- HfPtSi (space group No. 216), at 10 GPa: PBEsol (remark: without LO-TO splitting) highest-frequency Γ mode without LO–TO splitting 291 1/cm
- AsGa$_{6}$P$_{2}$Sb$_{3}$ (space group No. 156): r²SCAN+rVV10 enthalpy of formation -0.28 eV per atom
- ordered chalcopyrite P$_{2}$SnZn: HSE06 enthalpy of formation -0.26 eV per atom [expt.: formation enthalpy = -86.6 kJ/mol]
- GaSb (space group No. 136): r²SCAN+rVV10 V/N 30.0 Å3/atom
- NbAs(001) (I4$_{1}$md) with a Sn(100) (I4$_{1}$/amd) overlayer: r²SCAN+rVV10 minimum distance across the interface d$_{min}$ 2.78 Å
- PdRh$_{2}$Sb (space group No. 139): r2SCAN width of the hyperbolic frequency range 0.00 eV, average interband ε₂ between 800 and 2500 nm 36
- Ti6In2O (space group P-3m1), started as C2/m: PBEsol+DMFT largest local d moment surviving at long times in the paramagnet 0.289 Bohr magnetons, maximum instantaneous local moment of a d shell 1.669 Bohr magnetons, quasiparticle mass renormalization 1.375
- Bi$_{2}$MoZr$_{6}$ (space group No. 189): r2SCAN ω$_{p}$ 2.38 eV, Fermi-surface rms average of v$_{F}$ 2.88 ×10⁵ m/s, λ × ρ$_{0}$ 26.0 ×10⁻¹⁶ Ω m², lowest plasma frequency ω$_{p}$ 1.86 eV, ħω_p (max) 3.17 eV, ρ × λ (best axis) 14.7 ×10⁻¹⁶ Ω m²
- CdCu$_{2}$GeTe$_{4}$ (space group No. 40): r2SCAN ρ 5.936 g/cm3, mean distance to the closest neighbouring atom 2.623 Å, cell length a 8.626 Å, cell length b 8.693 Å, lattice parameter c 12.28 Å, mean bond length between the Ge site and its 4 nearest neighbours 2.665 Å [expt.: CdCu2GeTe4 (stannite, I-42m): density = 6.12 g/cm³ (300 K, X-ray)]
- As$_{3}$In$_{8}$Sb$_{5}$ (space group No. 160), neutral In vacancy defect (site 6 of 8), 48-atom supercell: PBEsol calculated electronic gap between occupied and empty levels 0.000 eV
- WSSe/PdS$_{2}$ bilayer: r²SCAN+rVV10 interlayer binding energy per unit area 16.7 meV/Å², d$_{interlayer}$ 3.33 Å, interlayer dipole step -0.0252 eV
- AsCa$_{3}$Cl$_{3}$ (space group No. 221), positive charge carriers (holes): r²SCAN with spin–orbit coupling Seebeck coefficient S at T = 900 K and doping concentration 1e+18 cm⁻³ 637 uV/K, Seebeck coefficient S at T = 900 K and doping concentration 1e+19 cm⁻³ 440 uV/K, Seebeck coefficient S at T = 900 K and doping concentration 1e+20 cm⁻³ 252 uV/K, Seebeck coefficient S at T = 900 K and doping concentration 1e+21 cm⁻³ 116 uV/K
- ε-Au$_{3}$In, +1.5% biaxial strain parallel to (001), zero out-of-plane strain: HSE06 electronic DOS in a window of about ±0.2 eV centered on the Fermi energy 0.275 states/eV per atom, average in-plane stress (tensile positive) 3.767 GPa
- Cu$_{9}$O$_{12}$Y$_{2}$ (space group No. 131): r²SCAN+U enthalpy of formation -1.40 eV per atom
- AgAlO$_{4}$Zn$_{2}$ (space group No. 121): r2SCAN Fröhlich coupling constant α for electrons 1.02, electron polaron binding energy 63 meV, electron polaron mass 0.33 m_e, Frohlich coupling strength for holes 3.18, hole polaron binding energy 200 meV, polaronic hole mass 5.0 m_e
- H$_{2}$LiO$_{2}$P (space group No. 12): r²SCAN+rVV10 electron effective mass m$_{e}$* along the b direction 0.49 m_e, m$_{e}$* (9° from c*) 1.4 m_e, electron effective mass at 9° from the a axis 2.6 m_e
- Ga$_{4}$MgPd$_{2}$ (space group No. 136): r2SCAN number of electrons in occupied 4d states per Pd atom 9.3, E$_{F}$-referenced center of mass of the occupied Pd 4d partial DOS -3.87 eV, number of electrons in occupied 4s states per Ga atom 1.2, E$_{F}$-referenced center of mass of the occupied Ga 4s partial DOS -6.08 eV, number of electrons in occupied 4p states per Ga atom 2.1, E$_{F}$-referenced center of mass of the occupied Ga 4p partial DOS -3.84 eV
- Bi$_{4}$SnY$_{5}$ (space group No. 87): r²SCAN+rVV10 L* 65, CIE 1976 a* coordinate 1, b* value -4, C* value in CIELAB color space 4
- Cu$_{2}$O (space group No. 224), [110] axis strained uniaxially by -3%: r2SCAN ρ 6.226 g/cm3, mean distance to the closest neighbouring atom 1.837 Å, minimum first-shell distance around Cu 1.836 Å, d$_{max}$ from Cu to its first coordination shell 1.840 Å, average Poisson strain 1.389 % [expt.: unstrained Cu2O (Pn-3m): density = 6 g/cm³ (293 to 298 K)]
- P$_{2}$SiZn (space group No. 33): sX-LDA calculated band gap E$_{g}$ 1.87 eV [expt.: P2SiZn (chalcopyrite, I-42d): band gap = 2.1 eV]
- GaN$_{5}$Y$_{4}$ (space group No. 71): LDA m$_{h}$* (harmonic average over directions) 0.411 m_e
- AuSeSrTe$_{2}$Y (space group No. 63): r²SCAN+rVV10 (remark: has imaginary modes) largest imaginary phonon frequency -23 1/cm, maximum phonon wavenumber 194 1/cm, highest longitudinal-optic mode frequency at the Brillouin zone centre 194 1/cm
- Ca2FeNi3As4 (space group P-4m2): r2SCAN ρλ along the worst axis 46.8 ×10⁻¹⁶ Ω m²
- Fe2Pt2O7 (space group Fd-3m): r²SCAN+U maximum phonon wavenumber 790 1/cm, ⟨ω$_{ph}$⟩ 389 1/cm, Debye temperature Θ$_{D}$ based on the mean phonon frequency ⟨ω⟩ 747 K, largest phonon band gap 86 1/cm, zero-point vibrational energy 72.4 meV atom⁻¹, mass-specific isochoric heat capacity at 298 K 0.328 kJ/(kg K)